Simulation summary

With r2SCAN, we obtain for MgPdPtIn [F-43m] a N_4d(EF) of Pd in states/(eV·Pd atom) of 0.25, a N_5d(EF) of Pt in states/(eV·Pt atom) of 0.29, a N_5s(EF) of In in states/(eV·In atom) of 0.082 and a N_5p(EF) of In in states/(eV·In atom) of 0.48.